Computed values

beta-CuCl
functional: SevenNet-0 (machine-learned potential)
unit-cell volume: 79.28 Å³
number of atoms in the cell: 4

LaCr4Cu3O12 (#71)
functional: PBE+U
cell volume (40 atoms): 412.8 Å³